DFT results

1. Mg₃O₆W (P2₁/c): derived from HSE06, and from the study of self-trapping (r²SCAN, with the carrier's self-interaction removed), with any spin-orbit correction calculated electron polaron level relative to the valence band maximum, with any spin-orbit correction to E_g 3.02 eV
2. O₆Rb₂TeTi (R3): derived from HSE06, and from the study of self-trapping (r²SCAN, with the carrier's self-interaction removed), with any spin-orbit correction calculated electron polaron level relative to the valence band maximum, with any spin-orbit correction to E_g 2.82 eV